Simulation summary

Calculations on Y6Ag5 [Immm] with r²SCAN yield a colour CIELAB (L*) of 74, a colour CIELAB (a*) of 3, a colour CIELAB (b*) of 13 and a colour CIELAB (C*) of 13.

With r²SCAN+rVV10, we obtain for Y4PtTeSe2 [P2/m] a colour CIELAB (L*) of 58, a colour CIELAB (a*) of -1, a colour CIELAB (b*) of 2 and a colour CIELAB (C*) of 2.

With r²SCAN, we obtain for MgAg4Au4 [I4/mmm] a colour CIELAB (L*) of 92, a colour CIELAB (a*) of -2, a colour CIELAB (b*) of 22 and a colour CIELAB (C*) of 22.

Calculations on La3Mg [I4/mmm] with r²SCAN yield a colour CIELAB (L*) of 87, a colour CIELAB (a*) of 0.00, a colour CIELAB (b*) of 3 and a colour CIELAB (C*) of 3.

Calculations on TiCr2Mn [F-43m] with r²SCAN yield a colour CIELAB (L*) of 77, a colour CIELAB (a*) of 4, a colour CIELAB (b*) of 4 and a colour CIELAB (C*) of 5.

With r²SCAN, we obtain for Cu3Sb [P63/mmc] a colour CIELAB (L*) of 86, a colour CIELAB (a*) of 0.00, a colour CIELAB (b*) of 9 and a colour CIELAB (C*) of 9.

With r²SCAN, we obtain for Pt4CuAl3 [I4/mmm] a colour CIELAB (L*) of 76, a colour CIELAB (a*) of 6, a colour CIELAB (b*) of 2 and a colour CIELAB (C*) of 6.

With r²SCAN, we obtain for Pd3Au2In2 [R-3m] a colour CIELAB (L*) of 79, a colour CIELAB (a*) of 3, a colour CIELAB (b*) of 12 and a colour CIELAB (C*) of 12.